DFT results

Ti$_{2}$GeC MAX phase (P6$_{3}$/mmc)
functional: DFT-HSE06
Debye temperature (Θ$_{D}$): 640 K
experimental value: Debye temperature 728 K (211 MAX phase, from elastic constants)

LiGeNbO$_{5}$ (P2$_{1}$/c)
functional: r2SCAN+rVV10
magnetic moment per atom: 0.00 μ_B/atom